DFT results

Within DFT (r2SCAN), Li3YBi2S6 (C2/m) is found to have a computed least direct gap of 2.59 eV and a computed band gap with spin-orbit coupling of 1.69 eV.

orthorhombic TaPd3Au2 (Cmmm) was studied in DFT (r2SCAN), where its mean Bader basin volume (Ta) equals 12.8 Å³, its mean Bader basin volume (Pd) equals 15.6 Å³ and its mean Bader basin volume (Au) equals 18.1 Å³.

BiScO3 (R3m) was studied in DFT (r2SCAN), where its strongest Raman line equals 236 cm-1, its strongest Raman line percent of area equals 31, its strongest Raman line efficiency equals 500 ×10⁻⁹ per cm per sr, its total Raman efficiency equals 1600 ×10⁻⁹ per cm per sr and its mean electronic permittivity equals 4.79.

Within r²SCAN+rVV10 with HSE06 band edges, a native Dy interstitial in rhombohedral KDyS2 (R-3m) (remark: further charges may be stable) is found to have a unpaired electrons outside 4f shells (charge +3) of 0.00, a unpaired electrons outside 4f shells (charge +2) of 1, a unpaired electrons outside 4f shells (charge +1) of 2 and a unpaired electrons outside 4f shells (charge 0) of 3.

Within DFT (r2SCAN), tetragonal LiSrPdAs2 (I-4m2) is found to have a permittivity at 633 nm (ε1) of 4.4 and a permittivity at 633 nm (ε2) of 11.

CrRuGa (I4mm) was studied in DFT (r2SCAN), where its states at the Fermi level per eV per atom of its element (Cr 3d) equals 0.87, its states at the Fermi level per eV per atom of its element (Ru 4d) equals 0.61, its states at the Fermi level per eV per atom of its element (Ga 4s) equals 0.026 and its states at the Fermi level per eV per atom of its element (Ga 4p) equals 0.15.

tetragonal Ca2BeSi2O7 (P-42_1m) (at 600 K) was studied in DFT (r2SCAN), where its lattice thermal conductivity equals 2.3 W/(m K), its isotopically pure lattice thermal conductivity equals 2.3 W/(m K), its lattice thermal conductivity in 100 nm grains equals 2.1 W/(m K), its lattice thermal diffusivity equals 0.72 mm²/s, its isochoric heat capacity equals 3.17 MJ/(m³ K) and its heat capacity weighted anharmonic linewidth percent of frequency equals 5.5.

Within DFT (r2SCAN), a (0001)-oriented rhombohedral Sm18Si4As17 surface (R-3m) is found to have a work function of 4.88 eV.

Within r²SCAN shifted to the HSE06 gap, Cs2RbIrO4 (I-4m2) is found to have a computed onset above band gap of 0.15 eV, an onset of direct absorption at 10 per μm of 2.75 eV, a direct absorption at 589 nm of 1.5 per μm and an efficiency of an ideal solar cell 0.5 μm thick by direct absorption of 14.6 %.

Within r²SCAN+U, cubic Sr8CaCu4Re3O24 (Pm-3m) is found to have an energy above hull of 59 meV/atom, a density of 6.30 g/cm³ and a formation energy with spin-orbit coupling of -2.329 eV/atom.

Holes in SrAgTeF (P4/nmm) was studied in HSE06+SOC, where its highest power factor over relaxation time (with a coefficient of at least 100 microvolt per K, 300 K) equals 5.4 ×10¹⁰ W/(m K² s) and its highest power factor over relaxation time (with a coefficient of at least 100 microvolt per K, 600 K) equals 16 ×10¹⁰ W/(m K² s).

C30H24N6 (P-1) was studied in r²SCAN+rVV10, where its mean Bader basin volume (C) equals 10.2 Å³, its mean Bader basin volume (H) equals 6.3 Å³ and its mean Bader basin volume (N) equals 18.8 Å³.

glassy AlHfMgSiON (25.1 at.% Al, 8 at.% Hf, 4.4 at.% Mg, 2.4 at.% Si, 55.4 at.% O and 4.8 at.% N) was studied in r²SCAN+rVV10 (remark: a learned potential made the glass), where its density equals 4.786 g/cm³, its Young's modulus equals 152.415 GPa, its mean coordination of the cations equals 4.866, its mean bond length equals 1.910 Å and its formation energy equals -3.128 eV/atom.

Within r²SCAN shifted to the HSE06 gap+SOC, CaPb2S3 (Immm) is found to have a computed onset above band gap of 0.07 eV, an onset of direct absorption at 10 per μm of 1.88 eV, a direct absorption at 589 nm of 16 per μm and an efficiency of an ideal solar cell 0.5 μm thick by direct absorption of 30.5 %.

orthorhombic CaPdGa4 (Cmcm) was studied in DFT (PBEsol), where its volume equals 18.2 Å³ per atom.

Within r²SCAN with HSE06 band edges, a Pr-on-Zn substitution in tetragonal ordered ZnTe0.2Se0.8 (I-4m2) (site 4e at 0 0 0.4, in the growth that favours it most) is found to have a formation energy with Fermi level in mid gap of 1.44 eV.

orthorhombic Ca3Mg2Al9 (Immm) was studied in DFT (r2SCAN), where its resistivity times mean free path along worst axis equals 22.4 ×10⁻¹⁶ Ω m².

Within DFT (r2SCAN), cubic Ti6ZnSn (Pm-3) is found to have an elastic constant (C11) of 202 GPa, an elastic constant (C12) of 67.8 GPa and an elastic constant (C44) of 58.5 GPa.

Within DFT (r2SCAN), hexagonal Ti6Si2S (P-62m) is found to have a field gradient Vzz (Si) of 2.76 ×10²¹ V/m², a field gradient's asymmetry (Si) of 0.00, a field gradient Vzz (S) of -2.18 ×10²¹ V/m², a field gradient's asymmetry (S) of 0.00, a quadrupole coupling size (S) of 3.65 MHz and a highest NQR line (S) of 1.83 MHz.

Within r²SCAN+rVV10, monoclinic Ca2CeThAs4 (P2/m) is found to have a bulk modulus of 66 GPa.

Within DFT (r2SCAN), BaIn6 (P4/nbm) is found to have a volume of 29.9 Å³ per atom.

Within r²SCAN+rVV10, rhombohedral ThH2Br2 (R-3m) is found to have an electron density of states mass of 4.8 m_e, an effective density of conduction states at 300 K of 2.7e+20 per cm³, a distance to the next conduction band of 0.00 eV, a hole mass of 1.9 m_e, a hole density of states mass of 4.8 m_e and an effective density of valence states at 300 K of 2.7e+20 per cm³.

Within r²SCAN+rVV10, orthorhombic SrCuScTeSe2 (Cmcm) is found to have a field gradient Vzz (Sr) of -2.46 ×10²¹ V/m², a field gradient's asymmetry (Sr) of 0.76, a quadrupole coupling size (Sr) of 18.1 MHz, a highest NQR line (Sr) of 2.87 MHz, a field gradient Vzz (Cu) of 1.67 ×10²¹ V/m² and a field gradient's asymmetry (Cu) of 0.32.

Interstitial H in CaIn2P2 (P-6m2) was studied in the study of a defect (r²SCAN, against HSE06's band edges), where its defect's formation energy in mid-gap, under the growth that favours it equals 1.81 eV.